Calculated properties

Ga2Si2O7 (space group C2/m) was studied in r2SCAN, where its electron mass (at 14° from the normal to the bc plane) equals 0.38 m_e, its electron mass (along b) equals 0.39 m_e and its electron mass (at 14° from c) equals 0.46 m_e.
LaZr2Cu (space group P4mm) was studied in r2SCAN, where its states at the Fermi level per eV per atom of its element (La 5d) equals 1.00, its states at the Fermi level per eV per atom of its element (La 4f) equals 0.14, its states at the Fermi level per eV per atom of its element (Zr 4d) equals 0.58 and its states at the Fermi level per eV per atom of its element (Cu 3d) equals 0.062.
Se vacancy in La3CuGeSe7 (space group P63) (site 6c at 0.1 0.58 0.26) was studied in HSE06 (remark: further charges may be stable), where its transition level above valence band (+2/0) equals 0.61 eV and its transition level below conduction band (+2/0) equals 1.54 eV.
Within r2SCAN, monoclinic Ti2ScO5 (space group C2/c) is found to have a mean absorption of a small sphere in water from 400 to 700 nm of 2.1 μm² per μm³.